Computed values

At the r2SCAN+rVV10 level, the AlGa3N4(010) [Cm] [wurtzite (11-20)]/Ga2O3(01-12) [R-3c] interface shows an ideal work of separation (W_sep) of 3.24 J/m², a shortest interfacial contact distance of 1.82 Å and an interface dipole barrier of -0.378 eV.
According to r2SCAN meta-GGA, huntite-type GdAl3(BO3)4 has a root-mean-square displacement of Gd along one axis at 298 K of 0.072 Å, a root-mean-square displacement of Al along one axis at 298 K of 0.059 Å, a root-mean-square displacement of B along one axis at 298 K of 0.063 Å and a root-mean-square displacement of O along one axis at 298 K of 0.072 Å.
At the r2SCAN meta-GGA level, orthorhombic TiTaCr (Imma) shows an elastic-constant Debye temperature T_D of 335.8 K.
At the HSE06 hybrid DFT level, the Y vacancy in monoclinic YOF (P21/c) shows a trap level E_t − E_v (2-/3-) of 2.09 eV and a trap depth E_c − E_t (2-/3-) of 4.57 eV.
According to HSE06+D3, CdI2-type SiS2 (P-3m1) ((0001) in-plane biaxial strain of -1.5%) has a lowest zone-center optical phonon frequency (negative if imaginary) of 245.2 cm^-1.
At the r2SCAN meta-GGA level, orthorhombic TiCrSb (Pnma) shows a Ti 3d partial density of states at the Fermi level per eV per Ti atom of 0.49, a Cr 3d partial density of states at the Fermi level per eV per Cr atom of 0.23, a Sb 5s partial density of states at the Fermi level per eV per Sb atom of 0.005 and a Sb 5p partial density of states at the Fermi level per eV per Sb atom of 0.042.
According to r2SCAN+rVV10 and r2SCAN, orthorhombic Bi3SbS6 (Cmc21) has a directionally averaged high-frequency permittivity of 11.84.
According to MACE-MPA-0 (machine-learned potential), rhombohedral BaTiS3 (R-3c) has a formation energy per atom of -1.61 eV atom⁻¹.
According to r2SCAN meta-GGA, the Ruddlesden–Popper Sr4Ru3O10 (001) surface (Cmce) (3 O termination above Sr4Ru3O4) has a specific surface energy of 1.23 J/m².
At the r2SCAN meta-GGA level, Sc6PtAs2Se3 (C2/m) shows an elastic shear modulus of 47.7 GPa, a Young modulus of 121 GPa, a Poisson's ratio σ of 0.27, a density ρ of 5.73 g/cm^3, a modulus of hydrostatic compression of 86.9 GPa and a universal anisotropy factor A_U of 0.64.
At the r2SCAN meta-GGA level, orthorhombic BaPdPt (Imma) shows an interband ε_2 at 3 eV of 10 and an interband ε_2 at 5 eV of 7.7.
According to r2SCAN+rVV10, monoclinic Rb8O3Cl2 (C2/m) has a Rb 4p PDOS per atom integrated over occupied states of 6.0, a rubidium 4p band centre (filled states only, valence band top at zero) of -11.10 eV, an O 2p PDOS per atom integrated over occupied states of 5.4, an oxygen 2p band centre (filled states only, valence band top at zero) of -0.27 eV, a Cl 3p PDOS per atom integrated over occupied states of 5.8 and a chlorine 3p band centre (filled states only, valence band top at zero) of -3.97 eV.